Simulation summary

r2SCAN+rVV10 run on half-Heusler YbPtSb (110) surface finished: specific surface energy = 1.25 J m⁻²
r2SCAN+rVV10 run on La3Ag (100) surface in Pm-3m, #221 finished: specific surface energy = 0.92 J m⁻²